Computed values

We ran r2SCAN on YHfCo4 [F-43m] and found that its Curie transition temperature is 508 K, its magnetic transition temperature from mean-field theory (MFT) is 820 K, its Curie–Weiss temperature is 820 K and its magnon bandwidth is 626 meV.

We ran r2SCAN on IrNiO4 [I41md, no. 109] and found that its Curie transition temperature is 170 K, its magnetic transition temperature from mean-field theory (MFT) is 278 K, its Curie–Weiss temperature is 278 K and its magnon bandwidth is 297 meV.

We ran r2SCAN on MnZr6Ge2 [P-62m, no. 189] and found that its Curie transition temperature is 286 K.

We ran r2SCAN+U+rVV10 on CrI2Cl [C2/m, no. 12] and found that its Curie transition temperature is 38 K, its magnetic transition temperature from mean-field theory (MFT) is 103 K, its Curie–Weiss temperature is 103 K and its magnon bandwidth is 29 meV.

When CdCrF6 [R-3] is calculated with r2SCAN+U, the Curie transition temperature is 2.1 K, the magnetic transition temperature from mean-field theory (MFT) is 3.1 K, the Curie–Weiss temperature is 3.1 K, the magnon bandwidth is 1.7 meV, the stiffness constant D in the magnon dispersion E = Dq² is 2.7 meV Å² and the exchange stiffness A is 0.02 pJ/m.

When VO2 [Pbca, no. 61] is calculated with r2SCAN+U, the Curie transition temperature is 169 K, the magnetic transition temperature from mean-field theory (MFT) is 215 K, the Curie–Weiss temperature is 215 K, the magnon bandwidth is 168 meV, the stiffness constant D in the magnon dispersion E = Dq² is 245 meV Å² and the exchange stiffness A is 3.2 pJ/m. Experimentally, VO2 (rutile, P42/mnm) has a Curie-Weiss temperature of -720 K (magnetic susceptibility).

When Cr5Ir [P4/mmm] is calculated with r2SCAN (remark: may be wrong, to judge by measurements), the Curie transition temperature is 2700 K, the magnetic transition temperature from mean-field theory (MFT) is 3980 K, the Curie–Weiss temperature is -5360 K and the magnon bandwidth is 956 meV.

We ran r2SCAN on NiLaO3 [R-3c, no. 167] and found that its Curie transition temperature is 407 K, its magnetic transition temperature from mean-field theory (MFT) is 733 K, its Curie–Weiss temperature is 733 K and its magnon bandwidth is 1030 meV. In the lab, it shows a Curie-Weiss temperature of -1780 K (perovskite, metallic, weakly temperature-dependent susceptibility).